Calculated properties

Crystal & Space group & Functional & Plasma energy [eV] & Root mean square (RMS) electron velocity on the Fermi surface [×10⁵ m/s] & Resistivity–mean free path product (ρλ) [×10⁻¹⁶ Ω m²] & Minimum unscreened plasma frequency [eV] & Largest principal value of ω$_p$ [eV] & ρ$_{0λ}$ along the best axis [×10⁻¹⁶ Ω m²] \\
\hline
Hf2CuAl3 & Cm & r2SCAN meta-GGA & 3.46 & 4.77 & 21.2 & 2.63 & 4.52 & 13.7 \\
Zn$_6$ScLa$_5$ & Immm & r2SCAN meta-GGA & 2.87 & 2.65 & 18.5 & 2.68 & 3.07 & 16.7 \\
InBaSi & Imma & r2SCAN meta-GGA & 3.73 & 6.71 & 24.5 & 2.66 & 5.15 & 13.1 \\
Mn$_7$GeN$_2$ & P4/mmm & r2SCAN meta-GGA & 3.39 & 3.40 & 15.5 & 3.29 & 3.44 & 14.4 \\
Au$_5$Rh$_2$La$_5$ & C2/m & r2SCAN meta-GGA & 2.92 & 3.84 & 23.9 & 2.38 & 3.40 & 18.1 \\
Co$_2$Ti$_2$Zr & Cmc2$_1$ & r2SCAN meta-GGA & 2.35 & 1.95 & 18.8 & 1.93 & 2.99 & 12.1 \\
In$_6$Pd$_4$La & P$\bar{6}$m2 & r2SCAN meta-GGA & 4.70 & 6.95 & 16.7 & 4.06 & 5.76 & 11.3 \\
AlPtSr & P4/nmm & r2SCAN meta-GGA & 5.00 & 6.14 & 13.0 & 2.54 & 5.85 & 9.64 \\